At the r2SCAN level, La2GaAl3 in Fmmm shows a resistivity times mean free path along worst axis of 26.8 ×10⁻¹⁶ Ω m².
According to r2SCAN+rVV10, tetragonal TaTe4(110)/cubic Mg2Sn(110) (remark: this method failed a lab check: work of separation) has a work of separation of 0.61 J/m².
According to r2SCAN, Y2Fe2Ir3B4 in Fmmm has a log moment slope with log volume of 1.18 and a hydrostatic bulk modulus of 196 GPa.
At the r2SCAN level, a neutral I vacancy (next to 2 K, 3 Rb and 1 Tl) in Rb2KTlI4 in P2/m (32-atom cell) shows a net spin moment of the cell of 1 μB and a largest spin moment on one atom of 0.242 μB.
At the r2SCAN level, TbCoSi3 in I4mm shows an energy of formation of -0.64 eV per atom.
According to r2SCAN, YCo4Ga in F-43m has a mean Bader basin volume (Y) of 13.4 Å³, a mean Bader basin volume (Co) of 13.6 Å³ and a mean Bader basin volume (Ga) of 16.2 Å³.
According to r2SCAN+U shifted to the HSE06 gap, Cs2UI4Br2 in P-1 has a calculated onset above band gap of 0.29 eV, an onset of direct absorption at 10 per μm of 4.40 eV, a direct absorption at 589 nm of 0.00 per μm and an efficiency of an ideal solar cell 0.5 μm thick by direct absorption of 6.5 %.
According to HSE06, ZnNiCoF6 in P-31c has a calculated band gap of 4.93 eV.
At the r2SCAN+rVV10 level, Rb2UAs2S6 in C2/m shows a volume of 29.4 Å³ per atom.
At the r2SCAN level, Hf4Rh5Ir in C2/m shows a density of 14.40 g/cm³, an energy above competing phases of 12 meV/atom, a cohesive energy of 6.93 eV/atom and a states at Fermi level of 0.36 per eV per atom.
At the r2SCAN level, CoRhIr2 in I4/mmm shows an energy of formation of 0.00 eV per atom.
At the r2SCAN level, SrMgAu in P-62m shows a daylight through a 10 nm film of 38 %, a width of hyperbolic range of 0.00 eV and a mean interband ε2 from 800 to 2500 nm of 34.